Simulation summary

Crystal & Space group & Theory & Remark & Result \\
\hline
tetragonal ordered Ga0.2Al0.8Sb & I-4m2 & PET-OMAD-S (machine-learned potential) & - & unit cell volume (20 atoms) 580.3 Å³ \\
hexagonal BiI3 (bismuth iodide) & P63/mcm & r²SCAN+rVV10 & - & unit cell volume 353.3 Å³; number of formula units Z 2 \\
tetragonal intermetallic CaHfCd6 & P4/mmm & PET-OMat-S (machine-learned potential) & - & unit cell volume (8 atoms) 185.1 Å³; volume per atom 23.14 Å³ \\
monoclinic Te3Se & C2/m & r²SCAN+rVV10 & - & unit cell volume (Z = 2) 236.6 Å³ \\
diamond cubic Si & Fd-3m & revPBE & - & unit cell volume (8 atoms) 165.4 Å³; volume per atom 20.68 Å³ \\
triclinic Ti10ON & P-1 & PET-OMat-S (machine-learned potential) & - & unit cell volume 180.6 Å³; number of atoms in the cell 12 \\
monoclinic NaEuAlNbO6 & Cm & r2SCAN & - & unit cell volume 221.8 Å³; number of formula units Z 2; volume per atom 11.09 Å³ \\
orthorhombic In2PaTaO8 (indium protactinium tantalum oxide) & Cmmm & r2SCAN & - & unit cell volume (24 atoms) 317.3 Å³; volume per atom 13.22 Å³ \\
hexagonal Pb3Si3N8 & P-6 & MACE-MPA-0 (machine-learned potential) & - & unit cell volume (Z = 1) 202.2 Å³; volume per atom 14.44 Å³ \\
La2Co2I & P63/mmc & PBE & - & unit cell volume (Z = 2) 256.2 Å³ \\
WO2 & P21 & r2SCAN & - & unit cell volume (Z = 6) 195.5 Å³; volume per atom 10.86 Å³ \\
AuIn & P4/nmm & OFR2 & - & unit cell volume 85.11 Å³; number of atoms in the cell 4 \\
ZnMnO3 & R-3 & r²SCAN+rVV10 & - & unit cell volume (hexagonal axes) 288.9 Å³; number of formula units Z 6; volume per atom 9.630 Å³ \\
CsCl-type LaAg & - & PET-OMATPES (a learned potential that was trained on r²SCAN), at its own relaxed structure and not DFT's & - & unit cell volume 55.50 Å³; number of atoms in the cell 2; volume per atom 27.75 Å³ \\
antifluorite Li2Te & - & PBEsol+D3(BJ) & - & unit cell volume 250.6 Å³; number of formula units Z 4 \\
hexagonal Na2TaNbS4 (sodium tantalum niobium sulfide) & P-6m2 & r2SCAN & - & unit cell volume 142.1 Å³; number of formula units Z 1 \\
trigonal ordered Ga0.5Al0.5N & P3m1 & PET-OMat-S+D3(BJ) (machine-learned potential) & - & unit cell volume (4 atoms) 43.82 Å³; volume per atom 10.95 Å³ \\
ZnSiPAs & Cc & HSE06 & - & unit cell volume (16 atoms) 324.0 Å³; volume per atom 20.25 Å³ \\
rhombohedral CdSiBr6 & R-3 & r2SCAN & - & unit cell volume (hexagonal axes, 24 atoms) 654.7 Å³; volume per atom 27.28 Å³ \\
tetragonal CmIn & P4/mmm & r2SCAN & - & unit cell volume 54.60 Å³; number of atoms in the cell 2; volume per atom 27.30 Å³ \\
orthorhombic intermetallic ZrPtNi2Pd2 & Imm2 & LDA & - & unit cell volume 166.4 Å³; number of formula units Z 2; volume per atom 13.87 Å³ \\
Ga4As3Sb & P3m1 & PET-OMAD-S (machine-learned potential) & - & unit cell volume 192.9 Å³; number of formula units Z 1 \\
orthorhombic Ca5Sn2As6 (calcium tin arsenide) & Pbam & r²SCAN+rVV10 & - & unit cell volume 660.1 Å³; number of atoms in the cell 26; volume per atom 25.39 Å³ \\
MnFeCu2Te4 & P-42m & MACE-MPA-0 (machine-learned potential) & not the ground state & unit cell volume (Z = 1) 210.9 Å³; volume per atom 26.37 Å³ \\